Calculated properties

r2SCAN gives InAl₂N₃ (indium aluminum nitride) (P-3m1) (at 12 GPa) a volume strain ε_V of -4.424 %.